Computed values

[DFT-r2SCAN] ZnNb₂Sc [P4/mmm]: product of resistivity and electron mean free path along the c direction = 13.83 10⁻¹⁶ Ω m²